Calculated properties

Q: What does r2SCAN give for Na2Sr9Ni4O18 (P321)?
A: The unit cell volume (66 atoms) is 862.6 Å³.

Task: estimate the r2SCAN result for cubic zirconium nitride.
Answer: cell volume 96.46 Å³ and number of formula units Z 4

Task: estimate the AM05 result for KO₈ (I4mm).
Answer: conventional cell volume (18 atoms) 295.7 Å³

Task: estimate the r2SCAN result for Ca₂ZrRuO₆ (P2₁/c).
Answer: conventional cell volume (Z = 2) 242.8 Å³

Task: estimate the MACE-MPA-0+D3(BJ) (machine-learned potential) result for yttrium tantalate (P2₁).
Answer: unit cell volume (Z = 2) 144.6 Å³

Q: What does PBEsol give for zinc-blende SiGe?
A: The unit-cell volume is 174.7 Å³ and the number of formula units Z is 4.

Q: What does r2SCAN give for HfTa₂C₃ (Immm)?
A: The cell volume V is 138.0 Å³ and the number of atoms in the cell is 12.

Q: What does PBE give for YAl₂Ge₂ (P3̄m1)?
A: The volume of the unit cell is 105.6 Å³, the number of formula units Z is 1 and the volume per atom is 21.13 Å³.